According to DFT (r2SCAN), BPd6 in Fddd, No. 70 has a B-site V_zz of -0.07 ×10²¹ V/m², an EFG asymmetry parameter η at the B site of 0.28, a modulus of the boron nuclear quadrupole coupling e²Qq/h of 0.068 MHz and a highest B NQR frequency of 0.034 MHz.
At the DFT (r2SCAN) level, Ca3N3Rh in Cmcm, No. 63 shows a Rh-site V_zz of -19.7 ×10²¹ V/m² and an EFG asymmetry parameter η at the Rh site of 0.65.
According to DFT (r2SCAN), TlZrTaO6 in P42nm has a Ta-site V_zz of 12.8 ×10²¹ V/m², an EFG asymmetry parameter η at the Ta site of 0.25, a modulus of the tantalum nuclear quadrupole coupling e²Qq/h of 979 MHz and a highest Ta NQR frequency of 208 MHz.
At the DFT (r2SCAN) level, Mg8IrBi2 in C2/m shows a Bi-site V_zz of -7.79 ×10²¹ V/m², a modulus of the bismuth nuclear quadrupole coupling e²Qq/h of 79.5 MHz and a highest Bi NQR frequency of 13.2 MHz.
At the DFT (r2SCAN) level, Y4NbN5 in I4 shows an Y-site V_zz of 3.15 ×10²¹ V/m², an EFG asymmetry parameter η at the Y site of 0.70, a Nb-site V_zz of 10.4 ×10²¹ V/m², an EFG asymmetry parameter η at the Nb site of 0.00, a modulus of the niobium nuclear quadrupole coupling e²Qq/h of 80.2 MHz and a highest Nb NQR frequency of 13.4 MHz.
At the DFT (r2SCAN) level, Cu2Mg8Rh in C2/m, No. 12 shows a Rh-site V_zz of -1.45 ×10²¹ V/m², an EFG asymmetry parameter η at the Rh site of 0.34, a Cu-site V_zz of 1.73 ×10²¹ V/m², an EFG asymmetry parameter η at the Cu site of 0.74, a modulus of the copper nuclear quadrupole coupling e²Qq/h of 9.20 MHz and a highest Cu NQR frequency of 5.01 MHz.
According to DFT (r2SCAN), Ni3P4RhY2 in P-4m2, No. 115 has an Y-site V_zz of 0.80 ×10²¹ V/m², an EFG asymmetry parameter η at the Y site of 0.98, a Rh-site V_zz of -3.42 ×10²¹ V/m² and an EFG asymmetry parameter η at the Rh site of 0.00.
At the DFT (r2SCAN) level, CuH3Na in P-1, No. 2 shows a Cu-site V_zz of -6.44 ×10²¹ V/m², an EFG asymmetry parameter η at the Cu site of 0.03, a modulus of the copper nuclear quadrupole coupling e²Qq/h of 34.2 MHz and a highest Cu NQR frequency of 17.1 MHz.